Computed values

r2SCAN+U run on Rb4SrPu3O12 [Im-3m] finished: unit cell volume (Z = 2) = 661.2 Å³
HSE06 run on rhombohedral Pt4GeSe5 [No. 166] finished: unit cell volume (hexagonal axes, 30 atoms) = 550.7 Å³
r2SCAN+rVV10 run on β-pyrochlore W2CsO6 finished: volume of the conventional unit cell (Z = 8) = 1093 Å³
r2SCAN run on Sc6Zn2CO [Fm-3m] finished: unit cell volume = 690.4 Å³, number of formula units Z = 4, volume per atom = 17.26 Å³
PBE run on cubic ZnRbF3 finished: volume of the unit cell = 73.16 Å³, number of formula units Z = 1, volume per atom = 14.63 Å³
PBE run on orthorhombic Sn2ZnMgO6 [No. 26] finished: conventional cell volume = 228.7 Å³, number of formula units Z = 2, volume per atom = 11.43 Å³
PET-OMAD-S (machine-learned potential) run on tetragonal TaMoN2 [No. 123] finished: conventional cell volume = 40.86 Å³, number of atoms in the cell = 4
r2SCAN run on orthorhombic NiZrB4 [No. 65] finished: volume of the conventional unit cell = 212.6 Å³, number of formula units Z = 4, volume per atom = 8.860 Å³